Computed values

| crystal | symmetry | system | lab value | theory | remark | result |
|---|---|---|---|---|---|---|
| indium niobium oxide InNbO4 | P2/c, No. 13 | P_O center (next to 1 Nb), 1/16 substitution | - | DFT (PBEsol) | - | net spin magnetization integrated over the cell 1 μ_B; largest atomic spin magnetic moment 0.392 μ_B |
| iridium sulfide Ir2S3 | R-3c, No. 167 | - | - | r2SCAN meta-GGA | - | electron DOS mass mde 5.1 m_0; effective density of states in the conduction band at room temperature 2.9e+20 per cm³; spacing of the two lowest CBs 0.03 eV; hole effective mass 1.0 m_0; effective hole mass for density of states calculations 6.9 m_0; NV (300 K) 4.6e+20 per cm³ |
| mercury cadmium sulfide Hg3CdS4 | I-42m, No. 121 | - | - | r2SCAN+rVV10 | - | average phonon frequency of the Hg atoms 55 1/cm; average phonon frequency of the Cd atoms 97 1/cm; average phonon frequency of the S atoms 242 1/cm |
| ZnO | I4/m | - | - | DFT (PBEsol) | - | min. optical phonon freq. at Γ (imag. as negative) 70.30 1/cm |
| orthorhombic Ca2Si | - | temperature: 600 K | - | r2SCAN meta-GGA | - | κ_lat 1.4 W/(m K); κL (isotopically pure) 1.4 W/(m K); κ_lat (grain size 100 nm) 1.2 W/(m K); lattice component of thermal diffusivity 0.91 mm²/s; heat capacity at constant volume (Cv) 1.48 MJ/(m³ K); anharmonic phonon linewidth as a percentage of phonon frequency (weighted by heat capacity) 4.8 |
| LaCN2F | Cmcm, No. 63 | F_i center, Δμ from equilibrium with the host's decomposition products | - | r2SCAN with HSE06 band edges | - | E_form (EF at midgap) 3.62 eV |
| iridium tin phosphide Ir2SnP | P2_1/c, No. 14 | - | - | r2SCAN meta-GGA | - | volume 16.9 A^3/atom |
| titanium silicide TiSi | Cmcm, No. 63 | (1 1 1)-oriented surface, Si-terminated, with Ti beneath | - | r2SCAN meta-GGA | - | electron work function 4.46 eV |
| samarium uranium oxide Sm2UO6 | Immm, No. 71 | - | - | r2SCAN meta-GGA | - | conduction-band effective mass along a 1.4 m_0; electron effective mass me* along the b direction 31 m_0 |
| intermetallic Y3Pd12Ga | P4/mmm, No. 123 | - | - | r2SCAN meta-GGA | - | reflectance at 450 nm 56 %; reflectance at 550 nm 52 %; reflectance at 633 nm 50 %; reflectance at 650 nm 49 % |
| Ag3TaSe3S | R3m | - | - | r2SCAN+rVV10 and r2SCAN | - | highest electromechanical coupling k² in the thickness-shear mode 0.9 %; largest effective transverse piezoelectric coefficient of a clamped film 0.08 C m⁻²; max. energy harvesting FoM 0.15 GPa |
| D022 Al3Ta | I4/mmm, No. 139 | Ir_Ta center, 1/9 substitution | - | vdW-DF-C09 | doubtful: it includes the strain energy of another functional's geometry | substitution energy -0.06 eV |
| barium zinc tin selenide BaZnSnSe4 | I222, No. 23 | - | - | r2SCAN meta-GGA | - | enthalpy of formation -1.14 eV per atom |
| cubic diamond (C) | - | N_C–S_C pair | - | HSE06 hybrid DFT | N_C–S_C(-1) has rearranged away from the named sites | metastable acceptor ionization energy (0/-1) 4.05 eV; metastable E_CBM - E(0/-1) 1.26 eV |
| copper gold fluoride Cu3AuF8 | C2/m, No. 12 | - | - | HSE06+D3(BJ) | not the ground state | volume 12.7 A^3/atom |
| a-SiAlZrMgOx (Si:Al:Zr:Mg = 60:18:13:9) | - | - | - | r2SCAN with HSE06's shift | a learned potential made the glass | calculated Eg (Tauc) 5.928 eV; index of refraction (n) for 633 nm light 1.604 |
| In3MoO7 | P21 | - | - | r2SCAN+U | - | volume scaling exponent of the magnetic moment 0.56; hydrostatic bulk modulus 156 GPa |
| strontium copper fluoride SrCuF6 | R-3m, No. 166 | - | - | r2SCAN meta-GGA | - | volume scaling exponent of the magnetic moment 0.00; hydrostatic bulk modulus 65.4 GPa |
| tantalum chloride TaCl4 | C2/m, No. 12 | - | formation enthalpy = -705 kJ/mol (monoclinic, 298 K) | DFT (PBE) | - | enthalpy of formation -1.35 eV per atom |
| Ca3AsN(100) covered by Al(110) | - | - | - | r2SCAN+rVV10 | - | shortest distance across the interface 1.87 Å; interfacial dipole energy 2.72 eV |
| intermetallic Ta2NiRuSn2 | I-42d, No. 122 | temperature: 300 K | - | r2SCAN meta-GGA | - | phonon frequency at which cumulative κ_lat reaches 50% of the total 55 1/cm; phonon frequency at which cumulative κ_lat reaches 90% of the total 122 1/cm |
| intermetallic Sc2TiCo3 | Cmmm, No. 65 | - | - | r2SCAN meta-GGA | - | volume 14.7 A^3/atom |
| SnSrLi2Te3Se | Cm, No. 8 | - | - | r2SCAN+D3(BJ)-ATM | doubtful: it includes the strain energy of another functional's geometry | enthalpy of formation -1.09 eV per atom |
| intermetallic BaNi2InSn | P4/nmm, No. 129 | - | - | r2SCAN meta-GGA | - | Ba 5d partial density of states at the Fermi level per eV per Ba atom 0.64; Ni 3d partial density of states at the Fermi level per eV per Ni atom 0.69; In 5s partial density of states at the Fermi level per eV per In atom 0.048; In 5p partial density of states at the Fermi level per eV per In atom 0.83; Sn 5s partial density of states at the Fermi level per eV per Sn atom 0.049; Sn 5p partial density of states at the Fermi level per eV per Sn atom 0.67 |